1. C6H2F4 (P2_1/c, No. 14): r2SCAN+rVV10 volume of the conventional unit cell 254.2 Å³, number of atoms in the cell 24
2. BaSrPCl (R3m): PET-OMat-S (machine-learned potential) volume of the conventional unit cell (hexagonal axes) 401.0 Å³, number of formula units Z 3